Calculated properties

| Compound | Space group | Theory | Remark | Harmonic mean of the directional hole effective masses [m_e] |
|---|---|---|---|---|
| monoclinic HfPtS4 (hafnium platinum sulfide) | C2/m, #12 | r2SCAN+D3(BJ) | - | 1.016 |
| tetragonal TaNbCo2SiGe | I-4, #82 | DFT-r2SCAN | doubtful | 1.163 |